With r2SCAN meta-GGA, we obtain for hexagonal Pb7Br2F12 (P-6) (remark: has imaginary modes) a lowest phonon frequency ω_min (imaginary shown as negative) of -48 cm-1 and a largest phonon frequency in the Brillouin zone of 356 cm-1.
Calculations on cubic perovskite cesium germanium tribromide with r²SCAN+rVV10 (remark: has imaginary modes) yield a lowest phonon frequency ω_min (imaginary shown as negative) of -99 cm-1, a largest phonon frequency in the Brillouin zone of 187 cm-1 and a highest zone-centre LO frequency of 161 cm-1.
Calculations on hexagonal Ca-Cu-Bi compound CaCuBi (P63/mmc) with r²SCAN+rVV10 (remark: has imaginary modes) yield a lowest phonon frequency ω_min (imaginary shown as negative) of -23 cm-1.
With r2SCAN meta-GGA, we obtain for hexagonal ScIr3B2 (scandium iridium boride) (P6/mmm) (remark: has imaginary modes) a lowest phonon frequency ω_min (imaginary shown as negative) of -40 cm-1 and a largest phonon frequency in the Brillouin zone of 822 cm-1.
With r²SCAN+U, we obtain for trigonal MnTiWO6 (manganese titanium tungsten oxide) (P-31c) (remark: has imaginary modes) a lowest phonon frequency ω_min (imaginary shown as negative) of -86 cm-1 and a largest phonon frequency in the Brillouin zone of 797 cm-1.